| crystal | symmetry | case | theory | remark | result |
|---|---|---|---|---|---|
| CrMnRh4Ga2 | P4/mmm, #123 | - | DFT-r2SCAN | - | gallium 4s occupation number per atom 1.2; occupied Ga 4s band centre relative to EF -7.39 eV; gallium 4p occupation number per atom 2.3; occupied Ga 4p band centre relative to EF -4.01 eV |
| La8Ge5As | I-4, #82 | - | DFT-r2SCAN | - | EFG Vzz (As) 5.94 ×10²¹ V/m²; As quadrupolar asymmetry parameter ηQ 0.00; abs(CQ) for As 44.7 MHz; highest zero-field quadrupole resonance frequency of the As nuclei 22.3 MHz |
| CsNdHgSe3 | Cmcm | - | r²SCAN+rVV10 and r²SCAN | - | dimensionless Fröhlich coupling strength for electrons 1.34; electron-polaron binding energy Eb 26 meV; electron effective mass including polaronic renormalisation 0.34 mₑ; Fröhlich electron-phonon coupling parameter for holes 2.23; polaron binding energy Ep (holes) 44 meV; hole-polaron mass m_pol 1.1 mₑ |
| Pd2NiGa | P4/mmm, #123 | - | DFT-PBEsol | - | incompressibility 189 GPa |
| Tl2PbTa2O7 | I4/mmm, #139 | - | DFT-r2SCAN | - | abs(CQ) for Ta 837 MHz; highest zero-field quadrupole resonance frequency of the Ta nuclei 179 MHz |
| CaYSeS (11-20) | R3m, #160 | 4.0 Å thick | DFT-HSE06 | - | vacuum work function 2.56 eV |
| Ge3Bi2S6 | R3m, #160 | under 0.5 GPa pressure | r²SCAN+rVV10 | - | density of states within about 0.4 eV of the Fermi energy 0.183 states/eV per atom |
| Na2LiRhH6 | P-3m1, #164 | biaxially strained by -1.6% in the (0001) plane | DFT-r2SCAN | - | lowest q = 0 optical phonon frequency ν_opt (minus sign if imaginary) 138.8 cm⁻¹ |
| indium phosphide (110)/AlGaAs2(100) [zincblende (110)] junction, lattice match 3 | - | - | r²SCAN+rVV10 | - | ideal work of adhesion 1.05 J/m^2; closest atomic contact across the interface 2.34 Å; potential energy step across the interfacial dipole layer -0.05 eV |
| C14H18N2O | P-1, #2 | - | r²SCAN+rVV10 | - | mean atomic volume 8.3 Å³/atom |
| Sc2ZrRu5B2 | P4/mbm, #127 | - | DFT-r2SCAN | - | wavelength at the reflectance minimum 620 nm; dip reflectivity R_dip 41 % |
| EuAg2SiSe4 | I222 | - | r²SCAN+rVV10 | - | me* along b 0.15 mₑ; conduction-band effective mass along a 0.27 mₑ; electron effective mass me* along the c direction 0.40 mₑ |
| AgMgGaSe3 | Cm, #8 | hole carriers | r²SCAN + SOC | The undoped crystal's own electrons and holes change the coefficient by 10 μV/K or more up to 10¹⁹ per cm³ at 900 K, and the second set's often at heavier doping and lower temperature too. Those values hang on the gap, and on giving electrons and holes the same relaxation time. r2SCAN usually makes a gap too narrow. HSE06 gives these bands a gap of 1.30 eV | peak τ-scaled power factor σS²/τ at 300 K 13 ×10¹⁰ W/(m K² s); peak τ-scaled power factor σS²/τ at 600 K 26 ×10¹⁰ W/(m K² s); peak τ-scaled power factor σS²/τ at 900 K 35 ×10¹⁰ W/(m K² s) |
| strontium disulfide (SrS2) | I4/mcm, #140 | - | HSE06+BSE | - | binding energy of the lowest zero-momentum exciton 0.462 eV; n_BSE(589 nm) 2.454 |
| amorphous Si24Ag20S56 | - | - | r²SCAN+rVV10 | a learned potential made the glass | harmonic specific heat at 100 K 0.269 J g⁻¹ K⁻¹; harmonic specific heat at 150 K 0.348 J g⁻¹ K⁻¹; harmonic specific heat at 200 K 0.401 J g⁻¹ K⁻¹; harmonic specific heat at 250 K 0.438 J g⁻¹ K⁻¹; harmonic specific heat at 300 K 0.462 J g⁻¹ K⁻¹; harmonic specific heat at 400 K 0.492 J g⁻¹ K⁻¹ |
| K4Zn3SnF12 | Im-3m, #229 | - | DFT-r2SCAN | - | energy above the convex hull 77 meV per atom; cohesion energy 3.81 eV atom⁻¹; D_calc 3.90 g cm⁻³; formation energy per atom including spin-orbit coupling -2.726 eV atom⁻¹ |